At the r2SCAN+D4 level, NbTeSe (Pmmn) shows a formation energy per atom of -0.77 eV/atom.

At the r2SCAN level, monoclinic Ni5Al3Si7 (C2) shows a crystal density of 4.74 g/cm3, a ΔE vs. competing phases of -13 meV atom⁻¹, a cohesion energy of 4.94 eV/atom and a N(EF) of 0.18 per eV per atom.

When CuSCN (phase not stated) is measured, the density is 2.85 g/cm³ (described as amorphous powder). At the r2SCAN level, CuSCN (P63mc) shows a crystal density of 2.98 g/cm3, a ΔE vs. competing phases of 282 meV atom⁻¹ and a cohesion energy of 4.68 eV/atom.

According to r2SCAN, PdNiSi2 (P21/m) has a mean atomic volume of 13.4 A^3/atom.

At the r2SCAN level, cubic Li7Pd4Ga5 (P-43m) shows a magnetic moment of 0.00 Bohr magnetons per atom.

At the r2SCAN level, Mg2VO3 (C2/m) shows a mean atomic volume of 9.5 A^3/atom.

At the HSE06 level, SrHgSiS4 (Ama2) shows a calculated Eg of 2.94 eV.

According to r2SCAN+rVV10, orthorhombic SiSe (Cmcm) has a formation energy per atom of -0.33 eV/atom.

According to r2SCAN, of the electrons alone, at long wavelengths, orthorhombic RbY(SeO3)2 (Pnma) has a refractive index of 1.713 and a Δn of 0.106.

According to PBEsol, Heusler ZrPd2Al (remark: without LO-TO splitting) has an ω_max(Γ) of 243 cm⁻¹.

In experiments on unstrained BN (cubic (c-BN), F-43m), the density is 3.49 g/cm³. In experiments on unstrained BN (α, hexagonal, P-6m2), a = 2.504, c = 6.661 Å. According to rev-vdW-DF2, BN (P-6m2) (-4.5% biaxial strain in the (0001) plane) has a lattice parameter a of 2.399 Å, a crystal density of 2.543 g/cm3, a mean distance to the closest neighbouring atom of 1.385 Å, a d_min(B–first shell) of 1.385 Å, a longest B bond length in the first coordination shell of 1.385 Å and a (0001) out-of-plane strain of -0.253 %.

Measurements on LaTe (NaCl type, Fm-3m) at ambient pressure find a resistivity of 50 μΩ cm. At the PBEsol level, NaCl-type LaTe (4.5 GPa) (remark: doubtful) shows an electrical resistivity at 300 K of 19.9 uOhm cm.

At the r2SCAN level, hexagonal GdZnGa (P63/mmc) shows a mean atomic volume of 20.5 A^3/atom.

At the r2SCAN+rVV10 level, tetragonal Gd2SnO2I4 (I4/mmm) shows a crystal density of 6.38 g/cm3, a ΔE vs. competing phases of 56 meV atom⁻¹ and a cohesion energy of 4.73 eV/atom.

At the r2SCAN level, GdGaAl (P63/mmc) shows a crystal density of 6.44 g/cm3, a ΔE vs. competing phases of 31 meV atom⁻¹, a cohesion energy of 4.11 eV/atom and a N(EF) of 0.41 per eV per atom.

According to LDA, hexagonal WC (P-6m2) has an average DOS within approximately ±0.4 eV of the Fermi level of 0.155 states/eV per atom.

At the LDA level, cristobalite-like BPO4 (remark: without LO-TO splitting) shows an ω_max(Γ) of 1113 cm⁻¹.

According to HSE06, orthorhombic SrCaCdBiAs (Cmc21) has a calculated Eg of 0.59 eV.

According to r2SCAN, tetragonal Ac2AgO4 (I4/mmm) has a formation energy per atom of -2.51 eV/atom.

At the LDA level, rhombohedral HgMgS2 (R3m) (remark: without LO-TO splitting) shows an ω_max(Γ) of 341 cm⁻¹.

At the SevenNet-0 (machine-learned potential) level, BaZrTe3 (P63/mmc) shows a lowest zone-centre optic mode frequency (negative when imaginary) of -29.94 cm⁻¹.

At the r2SCAN+rVV10 level, monoclinic TlPb2Cl7 (C2/m) shows a crystal density of 5.23 g/cm3, a ΔE vs. competing phases of 79 meV atom⁻¹ and a cohesion energy of 2.95 eV/atom.

According to PBEsol, trigonal AuAlSe2 (P-3m1) has a formation energy per atom of -0.27 eV/atom.

According to PBE, CrPt3Ge (P4/nmm) has a calculated Eg of 0.00 eV.

At the HSE06 level, rhombohedral KBrO3 (R3m) shows a calculated direct gap Eg^dir of 5.17 eV.

At the PBEsol, for the best-conducting or the mean polarisation level, trigonal Li2PdSn2 (P-3m1) (wavelength: 633, thickness: 10) (remark: above a zero of ε1 at 2.48 eV that is too damped to count) shows a lowest plasmon energy for the most conductive or the average polarisation of 13.10 eV.

At the GW (G0W0 from PBE) level, tetragonal Al3P2Sb (I-4m2) shows a calculated Eg of 1.67 eV.

According to the Bethe-Salpeter equation (on r2SCAN's bands), rhombohedral GeSiO4 (R-3) (gap: G0W0) has an Eb^BSE (lowest singlet exciton) of 2.008 eV, a splitting between the lowest singlet and the lowest bright exciton of 569 meV, an energy of the first non-dark singlet exciton relative to the lowest singlet of 497 meV, a total oscillator strength per unit volume of the lowest-energy bright exciton of 0.12 per nm³, an oscillator strength f of the lowest-energy bright exciton, maximized over light polarization of 0.3 per nm³ and an exciton singlet–triplet splitting of 340.9 meV.

According to r2SCAN+rVV10, orthorhombic Sr2CaSnSe4 (Cmmm) has a magnetic moment of 0.00 Bohr magnetons per atom.

At the PBE level, hexagonal Dy3NiPd2Sn3 (P-62m) shows a formation energy per atom of -0.86 eV/atom.

In the lab, SiO2 (P3121) shows a density of 2.7 g/cm³ (quartz, 298 K) and a = 4.913, c = 5.405 Å (α-quartz). At the PBEsol level, α-quartz SiO2 (P3121) shows a crystal density of 2.588 g/cm3, a mean distance to the closest neighbouring atom of 1.630 Å, a lattice parameter a of 4.950 Å, a c lattice constant of 5.451 Å and a shortest Si nearest-neighbor distance of 1.630 Å.

At the r2SCAN+U level, monoclinic BaMoO3 (P21/m) shows a magnetic moment of 0.00 Bohr magnetons per atom.